First-principles data

- tetragonal silver cadmium oxide (Ag$_2$CdO$_4$) (I4$_1$/a, no. 88), point defect Va$_{\mathrm{Cd}}$, in equilibrium with the host's decomposition products: r²SCAN with HSE06 band edges (remark: further charges may be stable) defect formation energy of the +2 charge state for E$_F$ at the valence band edge 3.48 eV, defect formation energy of the 0 charge state for E$_F$ at the valence band edge 4.84 eV, defect formation energy of the -2 charge state for E$_F$ at the valence band edge 6.91 eV
- trigonal MgGeTeO$_6$ (P$\bar{3}$1c, no. 163), point defect Mg$_{\mathrm{Ge}}$, in equilibrium with the host's decomposition products: r²SCAN with HSE06 band edges defect formation energy of the -1 charge state for E$_F$ at the valence band edge 5.29 eV, defect formation energy of the -2 charge state for E$_F$ at the valence band edge 7.73 eV
- cubic GaAs, point defect P$_{\mathrm{As}}$, at the chemical potential limit most favorable to the defect: r²SCAN with HSE06 band edges defect formation energy of the 0 charge state for E$_F$ at the valence band edge 0.05 eV
- tetragonal barium zinc fluoride (Ba$_2$ZnF$_6$) (I4/mmm, no. 139), point defect S$_{\mathrm{F}}$, Wyckoff 4c, x = 0, y = 0.5, z = 0, in the chemical potential limit that most favors the defect: r²SCAN with HSE06 band edges (remark: further charges may be stable) defect formation energy of the 0 charge state for E$_F$ at the valence band edge 2.62 eV, defect formation energy of the -1 charge state for E$_F$ at the valence band edge 5.18 eV
- zinc-blende CdTe (F-43m), Ru on Cd's site, in the growth that favours it most: r²SCAN+rVV10 with HSE06 band edges defect formation energy of the +2 charge state for E$_F$ at the valence band edge 1.69 eV, defect formation energy of the +1 charge state for E$_F$ at the valence band edge 1.94 eV, defect formation energy of the 0 charge state for E$_F$ at the valence band edge 2.64 eV, defect formation energy of the -1 charge state for E$_F$ at the valence band edge 3.74 eV, defect formation energy of the -2 charge state for E$_F$ at the valence band edge 6.11 eV
- tetragonal KNa$_2$O(OH) (I4mm, no. 107), point defect Na$_{\mathrm{K}}$, at the chemical potential limit most favorable to the defect: r²SCAN with HSE06 band edges defect formation energy of the 0 charge state for E$_F$ at the valence band edge 0.37 eV, defect formation energy of the -1 charge state for E$_F$ at the valence band edge 4.75 eV
- tetragonal ordered Al$_2$CSe$_{0.5}$S$_{0.5}$ (I$\bar{4}$, no. 82), point defect H$_{\mathrm{i}}$, at the chemical potential limit most favorable to the defect: r²SCAN with HSE06 band edges defect formation energy of the +1 charge state for E$_F$ at the valence band edge -0.25 eV, defect formation energy of the -1 charge state for E$_F$ at the valence band edge 3.49 eV
- Mg3P2 (Ia-3), Mg vacancy, in the growth that favours it most: r²SCAN with HSE06 band edges (remark: further charges may be stable) defect formation energy of the +4 charge state for E$_F$ at the valence band edge 1.07 eV, defect formation energy of the +3 charge state for E$_F$ at the valence band edge 1.56 eV, defect formation energy of the +2 charge state for E$_F$ at the valence band edge 2.15 eV, defect formation energy of the +1 charge state for E$_F$ at the valence band edge 2.78 eV, defect formation energy of the 0 charge state for E$_F$ at the valence band edge 3.42 eV, defect formation energy of the -1 charge state for E$_F$ at the valence band edge 3.65 eV
- monoclinic sodium hafnium fluoride (Na$_5$Hf$_2$F$_{13}$) (C2/m, no. 12), point defect Va$_{\mathrm{F}}$, Wyckoff site 8j, x = 0.13, y = 0.27, z = 0.93, optimal growth conditions for forming the defect: r²SCAN with HSE06 band edges (remark: further charges may be stable) defect formation energy of the +1 charge state for E$_F$ at the valence band edge -6.08 eV, defect formation energy of the 0 charge state for E$_F$ at the valence band edge 1.27 eV, defect formation energy of the -1 charge state for E$_F$ at the valence band edge 9.66 eV
- monoclinic Bi$_6$ZnO$_7$(PO$_4$)$_2$ (C2, no. 5), point defect Va$_{\mathrm{O}}$, Wyckoff 4c, x = 0.03, y = 0.23, z = 0.16, in the chemical potential limit that most favors the defect: r²SCAN with HSE06 band edges (remark: further charges may be stable) defect formation energy of the +2 charge state for E$_F$ at the valence band edge -3.93 eV, defect formation energy of the +1 charge state for E$_F$ at the valence band edge -0.79 eV, defect formation energy of the 0 charge state for E$_F$ at the valence band edge 1.74 eV
- triclinic In$_2$O(PO$_4$) (P$\bar{1}$, no. 2), point defect Va$_{\mathrm{O}}$, 2i site at (0.26, 0.99, 0.04), under the growth conditions most favorable for the defect: r²SCAN with HSE06 band edges (remark: further charges may be stable) defect formation energy of the +2 charge state for E$_F$ at the valence band edge -2.67 eV, defect formation energy of the +1 charge state for E$_F$ at the valence band edge -0.68 eV, defect formation energy of the 0 charge state for E$_F$ at the valence band edge 1.07 eV
- hexagonal Bi$_3$(TeO$_6$)(BO$_3$) (P6$_3$, no. 173), point defect F$_{\mathrm{O}}$, Wyckoff 6c, x = 0.21, y = 0.75, z = 0.34, in the chemical potential limit that most favors the defect: r²SCAN with HSE06 band edges defect formation energy of the +1 charge state for E$_F$ at the valence band edge -1.46 eV, defect formation energy of the 0 charge state for E$_F$ at the valence band edge 1.49 eV, defect formation energy of the -1 charge state for E$_F$ at the valence band edge 3.68 eV